Au3InBi (P-3m1)
functional: r2SCAN+rVV10
unit cell volume: 225.6 Å³
number of formula units Z: 2

monoclinic C$_{12}$H$_{16}$CdK$_{2}$N$_{12}$O$_{16}$ (C2/m)
functional: r2SCAN+rVV10
unit cell volume: 1140 Å³
number of atoms in the cell: 118

hexagonal WRe$_{2}$OsN (P6$_{3}$mc)
functional: r2SCAN meta-GGA
unit cell volume: 128.0 Å³
number of formula units Z: 2

monoclinic Mo$_{4}$WAl (C2/m)
functional: HSE06 hybrid DFT
unit cell volume (Z = 2): 184.1 Å³

orthorhombic CdMg$_{3}$S$_{4}$ (Pmm2)
functional: HSE06 hybrid DFT
unit cell volume: 186.6 Å³
number of formula units Z: 1

hexagonal TaNb$_{6}$C$_{7}$ (P$\bar{6}$m2)
functional: GGA-PBE
cell volume V (14 atoms): 162.7 Å³

epsilon-tantalum mononitride (P$\bar{6}$2m)
functional: PET-OMat-S (machine-learned potential)
unit cell volume: 69.34 Å³
number of formula units Z: 3

triclinic Ca$_{7}$Nb$_{8}$VF$_{48}$ (P$\bar{1}$)
functional: r2SCAN meta-GGA
cell volume V (64 atoms): 1096 Å³

orthorhombic Cu$_{2}$HgTe$_{2}$ (Pmmn)
functional: HSE06 hybrid DFT
volume of the unit cell: 223.2 Å³
number of atoms in the cell: 10
volume per atom: 22.32 Å³

rhombohedral Hf$_{2}$Zr$_{5}$B$_{4}$N$_{4}$ (R$\bar{3}$m)
functional: r2SCAN meta-GGA
unit cell volume (hexagonal axes, 45 atoms): 541.8 Å³

monoclinic yttrium disulfide (P2$_{1}$/c)
functional: r2SCAN meta-GGA
unit cell volume: 242.5 Å³
number of formula units Z: 4

Co2CuAl (P4/mmm)
functional: EAM (force field)
volume of the unit cell: 49.51 Å³
number of atoms in the cell: 4
volume per atom: 12.38 Å³

chalcopyrite CuGaS2 (I-42d)
functional: rVV10
unit-cell volume: 311.4 Å³
number of atoms in the cell: 16

geikielite (MgTiO3) (R-3)
functional: HSE06+D3
unit cell volume (hexagonal axes): 297.3 Å³
number of atoms in the cell: 30
volume per atom: 9.910 Å³

rhombohedral Mg$_{2}$Cd$_{5}$Se$_{7}$ (R3m)
functional: r2SCAN meta-GGA
unit cell volume (hexagonal axes): 1181 Å³
number of formula units Z: 3

orthorhombic CsRbFe$_{4}$As$_{4}$ (Cmmm)
functional: GGA-PBE
volume of the unit cell: 430.5 Å³
number of formula units Z: 2